Simulation summary

* Mo3S3Se (space group R-3), random solid solution: DFT (r2SCAN) volume per atom 20.1 Å³/atom
* monoclinic Be3Se2S (space group C2/m): rev-vdW-DF2 formation enthalpy -0.85 eV atom⁻¹
* trigonal Hf2SnS3Te3 (space group P3m1): vdW-DF-cx density of states within about 0.2 eV of the Fermi energy 0.245 states/eV per atom
* monoclinic Sr2ScWO6 (space group P2_1/c): hybrid DFT (HSE06) max abs(m) in W atomic spheres 0.40 μB